{"formula": "orthorhombic Ag3SbO4", "sg": "Pmn21", "xc": "hybrid DFT (HSE06)", "conventional cell volume [Å³]": 272.0, "number of atoms in the cell": 16}
{"formula": "Nb5AuGaB", "sg": "Fmmm", "xc": "DFT-PBE", "unit-cell volume (64 atoms) [Å³]": 1044}
{"formula": "tetragonal YOs2Si2", "sg": "I4/mmm", "xc": "r2SCAN+rVV10", "unit cell volume [Å³]": 165.7, "number of atoms in the cell": 10, "volume per atom [Å³]": 16.57}
{"formula": "Hf3Mn2Ag", "sg": "P4/mmm", "xc": "vdW-DF2", "cell volume V [Å³]": 109.8, "number of formula units Z": 1, "volume per atom [Å³]": 18.29}
{"formula": "cubic thallium bismuth telluride (TlBiTe2)", "sg": "Fd-3m", "xc": "r2SCAN+rVV10", "volume of the unit cell [Å³]": 2206, "number of atoms in the cell": 64}
{"formula": "ZrV2S4", "sg": "C2/m", "xc": "r2SCAN+D4", "unit cell volume [Å³]": 258.6, "number of atoms in the cell": 14, "volume per atom [Å³]": 18.47}
{"formula": "monoclinic PbNiI4", "sg": "C2/m", "xc": "DFT (LDA)", "cell volume [Å³]": 395.5, "number of formula units Z": 2}
{"formula": "orthorhombic Sc3Hf2ZrIr6", "sg": "Cmmm", "xc": "r2SCAN+SOC", "unit cell volume (24 atoms) [Å³]": 410.7}
{"formula": "tetragonal HfAgCu", "sg": "I4mm", "xc": "SevenNet-l3i5 (machine-learned potential)", "cell volume (6 atoms) [Å³]": 100.9, "volume per atom [Å³]": 16.81}
{"formula": "SrCa2N2", "sg": "C2/m", "xc": "DFT (r2SCAN)", "volume of the conventional unit cell [Å³]": 565.2, "number of atoms in the cell": 30}
{"formula": "rhombohedral Li5Ba2Zr3N7", "sg": "R3m", "xc": "DFT (r2SCAN)", "unit-cell volume (hexagonal axes) [Å³]": 628.8, "number of formula units Z": 3}
{"formula": "monoclinic ordered InTe0.5Se0.5", "sg": "Cm", "xc": "PBE+D3(BJ)", "unit cell volume [Å³]": 256.9, "number of atoms in the cell": 8}
{"formula": "ordered Hf0.5Zr0.5O2", "sg": "P21/m", "xc": "SevenNet-l3i5 (machine-learned potential)", "conventional cell volume (12 atoms) [Å³]": 138.2}
{"formula": "monoclinic vanadium dioxide (VO2)", "sg": "C2/m", "xc": "r2SCAN+U", "unit cell volume (36 atoms) [Å³]": 493.2}
{"formula": "tetragonal YAg8Zn4", "sg": "I4/mmm", "xc": "DFT (r2SCAN)", "conventional cell volume [Å³]": 447.2, "number of atoms in the cell": 26, "volume per atom [Å³]": 17.20}
{"formula": "Rh2O3", "sg": "Pbcn", "xc": "PET-OMat-S (machine-learned potential)", "volume of the unit cell (Z = 4) [Å³]": 208.4}